DFT results

| formula | symmetry | method | result |
|---|---|---|---|
| LaY4Al2 | R-3m | r2SCAN meta-GGA | energy above hull (E_hull) 64 meV atom⁻¹; E_coh 4.17 eV/atom; electronic density of states at the Fermi level N(EF) 0.77 per eV per atom; bare Sommerfeld coefficient 12.74 mJ/(mol K²); ρ_calc 4.57 g/cm³ |
| SrNiRhGa2 | I-4m2 | r2SCAN meta-GGA | energy above hull (E_hull) 36 meV atom⁻¹; E_coh 4.08 eV/atom; electronic density of states at the Fermi level N(EF) 0.32 per eV per atom; bare Sommerfeld coefficient 3.75 mJ/(mol K²); ρ_calc 6.92 g/cm³ |
| V2Pd5Pt4 | P2/m | r2SCAN meta-GGA | energy above hull (E_hull) 79 meV atom⁻¹; E_coh 5.05 eV/atom; electronic density of states at the Fermi level N(EF) 0.86 per eV per atom; bare Sommerfeld coefficient 22.2 mJ/(mol K²); ρ_calc 14.19 g/cm³; E_form (SOC) -0.261 eV/atom |
| Y4AuC2Sb | P-6m2 | r2SCAN meta-GGA | energy above hull (E_hull) 111 meV atom⁻¹; E_coh 5.42 eV/atom; electronic density of states at the Fermi level N(EF) 0.46 per eV per atom; bare Sommerfeld coefficient 8.72 mJ/(mol K²); ρ_calc 6.80 g/cm³; E_form (SOC) -0.716 eV/atom |
| AuSbAs2 | C2/m | r2SCAN meta-GGA | energy above hull (E_hull) 34 meV atom⁻¹; E_coh 2.93 eV/atom; electronic density of states at the Fermi level N(EF) 0.28 per eV per atom; bare Sommerfeld coefficient 2.68 mJ/(mol K²); ρ_calc 8.63 g/cm³; E_form (SOC) -0.005 eV/atom |
| Mg8ZnIn5 | I-4 | r2SCAN meta-GGA | energy above hull (E_hull) 88 meV atom⁻¹; E_coh 1.99 eV/atom; electronic density of states at the Fermi level N(EF) 0.37 per eV per atom; bare Sommerfeld coefficient 12.3 mJ/(mol K²); ρ_calc 4.29 g/cm³ |
| Ti5MnAl2 | I4/mmm | r2SCAN meta-GGA | energy above hull (E_hull) 106 meV atom⁻¹; E_coh 4.46 eV/atom; electronic density of states at the Fermi level N(EF) 0.48 per eV per atom; bare Sommerfeld coefficient 9.04 mJ/(mol K²); ρ_calc 4.58 g/cm³ |
| MnZn13 | C2/m | r2SCAN meta-GGA | energy above hull (E_hull) 64 meV atom⁻¹; E_coh 1.56 eV/atom; electronic density of states at the Fermi level N(EF) 0.23 per eV per atom; bare Sommerfeld coefficient 7.7 mJ/(mol K²); ρ_calc 7.29 g/cm³ |
| Zr5Fe4Au | P4/mmm | r2SCAN meta-GGA | energy above hull (E_hull) 125 meV atom⁻¹; E_coh 5.20 eV/atom; electronic density of states at the Fermi level N(EF) 0.75 per eV per atom; bare Sommerfeld coefficient 17.6 mJ/(mol K²); ρ_calc 8.38 g/cm³; E_form (SOC) -0.153 eV/atom |
| Hf3ZrC4 | Pm-3m | r2SCAN meta-GGA | energy above hull (E_hull) 4 meV atom⁻¹; E_coh 7.97 eV/atom; electronic density of states at the Fermi level N(EF) 0.12 per eV per atom; bare Sommerfeld coefficient 2.24 mJ/(mol K²); ρ_calc 11.08 g/cm³; E_form (SOC) -1.062 eV/atom |
| Y3Au | Cmcm | r2SCAN meta-GGA | energy above hull (E_hull) 44 meV atom⁻¹; E_coh 4.43 eV/atom; electronic density of states at the Fermi level N(EF) 0.85 per eV per atom; bare Sommerfeld coefficient 8.04 mJ/(mol K²); ρ_calc 6.66 g/cm³; E_form (SOC) -0.513 eV/atom |
| Sc4Co4Ge7 | I4/mmm | r2SCAN meta-GGA | energy above hull (E_hull) 0.0 meV atom⁻¹; E_coh 4.71 eV/atom; electronic density of states at the Fermi level N(EF) 0.51 per eV per atom; bare Sommerfeld coefficient 18.0 mJ/(mol K²); ρ_calc 6.78 g/cm³ |
| Ir2TiIn | P4/mmm | r2SCAN meta-GGA | energy above hull (E_hull) 50 meV atom⁻¹; E_coh 5.98 eV/atom; electronic density of states at the Fermi level N(EF) 0.37 per eV per atom; bare Sommerfeld coefficient 3.52 mJ/(mol K²); ρ_calc 14.28 g/cm³; E_form (SOC) -0.623 eV/atom |
| Tm2Co12P7 | P-6 | r2SCAN meta-GGA | energy above hull (E_hull) 1 meV atom⁻¹; electronic density of states at the Fermi level N(EF) 0.38 per eV per atom; bare Sommerfeld coefficient 18.9 mJ/(mol K²); ρ_calc 8.58 g/cm³; total magnetic moment without the 4f contribution 6.46 μB per formula unit |
| SrNi4Cu8 | I4/mmm | r2SCAN meta-GGA | energy above hull (E_hull) 53 meV atom⁻¹; E_coh 3.95 eV/atom; electronic density of states at the Fermi level N(EF) 0.52 per eV per atom; bare Sommerfeld coefficient 16.0 mJ/(mol K²); ρ_calc 8.23 g/cm³ |
| EuRhIn2 | Cmcm | r2SCAN meta-GGA | energy above hull (E_hull) 0.0 meV atom⁻¹; E_coh 3.76 eV/atom; electronic density of states at the Fermi level N(EF) 0.71 per eV per atom; bare Sommerfeld coefficient 6.68 mJ/(mol K²); ρ_calc 8.80 g/cm³ |